First-principles data

cristobalite-type BAsO4 [I-4], Si on As's site
functional: HSE06
remark: further charges may be stable
transition level above valence band (0/-1): 1.49 eV
transition level below conduction band (0/-1): 5.37 eV

Mg2PN3 [Cmc21], O on N's site, site 8b at 0.14 0.2 0.55
functional: DD-RSH-CAM
transition level above valence band (+1/-1): 4.19 eV
transition level below conduction band (+1/-1): 1.82 eV

monoclinic HfO2 [P2_1/c, No. 14], complex formed by a C substitutional on O and a Sn substitutional on Hf (C_O–Sn_Hf)
functional: HSE06
transition level above valence band (+4/+2): 2.47 eV
transition level below conduction band (+4/+2): 3.21 eV
transition level above valence band (+2/-2): 3.01 eV
transition level below conduction band (+2/-2): 2.67 eV

xenotime-type AsO4Sc, O monovacancy (V_O)
functional: r2SCAN with HSE06 band edges
remark: further charges may be stable
transition level above valence band (+2/0): 2.16 eV
transition level below conduction band (+2/0): 3.84 eV